DFT results

| Formula | Symmetry | Method | Result |
|---|---|---|---|
| Sc2WRu3 | Cmmm | r2SCAN meta-GGA | cell volume V (12 atoms) 189.1 Å³ |
| Ca2Mg2Zn15 | R-3m | r2SCAN meta-GGA | unit-cell volume (hexagonal axes) 936.5 Å³; number of atoms in the cell 57; volume per atom 16.43 Å³ |
| InBAsSb | Pmm2 | MACE-MPA-0 (machine-learned potential) | cell volume V 91.27 Å³; number of atoms in the cell 4 |
| C40 VSi2 | - | optB86b-vdW | cell volume V (9 atoms) 114.3 Å³; volume per atom 12.70 Å³ |